Computed values

Task: estimate the r2SCAN+rVV10 shifted to the HSE06 gap result for hexagonal ordered Ba0.5Ca0.5S (space group P6_3/mmc, hexagonal).
Answer: direct-transition absorption onset at α = 1 × 10⁴ cm⁻¹ 3.65 eV, computed absorption edge offset above E_g 0.67 eV, direct-transition absorption onset at α = 10 × 10⁴ cm⁻¹ 3.81 eV, direct absorption coefficient at 589 nm 0.00 per μm and ideal solar cell efficiency for a 0.5 μm thick absorber with direct absorption only 0.6 %

Q: What does PBEsol give for Ti10Mn8FeNi (space group I4/mmm)?
A: The E_f is -0.33 eV per atom.

Task: estimate the r2SCAN+D4 result for rhombohedral MgCd3SeTe3 (space group R3m, rhombohedral) (+2.4% shear strain between [11-20] and [0001]).
Answer: ΔE vs. the undeformed cell 0.724 meV/atom and shear component of the stress tensor 0.296 GPa

Q: What does r2SCAN give for trigonal Ba3Rh2HfO9 (space group P-3m1, trigonal)?
A: The average Bader charge of Ba is 1.59 e, the average Bader charge of Rh is 1.63 e, the average Bader charge of Hf is 2.63 e and the average Bader charge of O is -1.18 e.

Task: estimate the HSE06+SOC result for monoclinic CuAu2InO6 (space group C2/c, monoclinic).
Answer: electrical conductivity per relaxation time σ/τ of the undoped material at 900 K 0.00020 ×10¹⁸ per Ω m s

Q: What does r2SCAN+U give for Bi2CoMnO6 (space group R3)?
A: The E_f is -1.50 eV per atom.

Q: What does r2SCAN give for tetragonal YAu2Zn2 (space group I4/mmm, tetragonal)?
A: The CIELAB lightness L* is 81, the a* (CIELAB colour) is 11, the CIELAB yellow-blue coordinate b* is 11 and the chroma (C*_ab) is 16.

Task: estimate the r2SCAN result for cubic USi3 (space group Pm-3m, cubic).
Answer: CIELAB lightness L* 81, a* (CIELAB colour) 0.00, CIELAB yellow-blue coordinate b* 2 and chroma (C*_ab) 2

Task: estimate the r2SCAN result for Sr2Ir2Si (space group C2/c).
Answer: maximum ρλ over the transport axes 90.3 ×10⁻¹⁶ Ω m²

Q: What does r2SCAN give for LiRhIn2 (space group Fm-3m)?
A: The bulk resistivity at room temperature is 8.7 μΩ-cm.

Q: What does LDA (VWN) give for orthorhombic GaTaO4 (space group Cmmm, orthorhombic)?
A: The computed min. direct gap is 1.982 eV.

Q: What does r2SCAN+U give for tetragonal Mg30NiNbO32 (space group P4/mmm, tetragonal)?
A: The EFG tensor eigenvalue V_zz for Ni is 0.54 ×10²¹ V/m², the η of the EFG at Ni is 0.00, the absolute value of the nuclear quadrupole coupling constant of nickel is 2.11 MHz, the maximum nickel nuclear quadrupole resonance (NQR) frequency is 1.06 MHz, the EFG tensor eigenvalue V_zz for Nb is -0.118 ×10²¹ V/m² and the η of the EFG at Nb is 0.00.

Task: estimate the r2SCAN with HSE06 band edges result for a Cl atom occupying an As lattice site in zincblende GaAs (in the growth that favours it most) (remark: further charges may be stable).
Answer: formation energy in the +2 charge state with the Fermi level at the valence band maximum 0.48 eV, formation energy in the +1 charge state with the Fermi level at the valence band maximum 1.62 eV, formation energy in the 0 charge state with the Fermi level at the valence band maximum 2.56 eV, formation energy in the -1 charge state with the Fermi level at the valence band maximum 4.00 eV, formation energy in the -2 charge state with the Fermi level at the valence band maximum 5.77 eV and formation energy in the -3 charge state with the Fermi level at the valence band maximum 7.45 eV

Q: What does r2SCAN give for tetragonal Pd6GaSe2 (space group I4mm, tetragonal)?
A: The number of 4d electrons per palladium atom in filled states is 9.2, the Pd 4d-band center vs. E_F (occupied states) is -2.90 eV, the number of 4s electrons per gallium atom in filled states is 1.2, the Ga 4s-band center vs. E_F (occupied states) is -6.67 eV, the number of 4p electrons per gallium atom in filled states is 2.0 and the Ga 4p-band center vs. E_F (occupied states) is -3.99 eV.

Task: estimate the HSE06 result for monoclinic K2Se2O7 (space group C2/c, monoclinic).
Answer: computed band gap 5.46 eV

Task: estimate the r2SCAN result for a Ti3Rh5/GaN(10-10) Schottky contact.
Answer: interfacial energy 0.78 J/m^2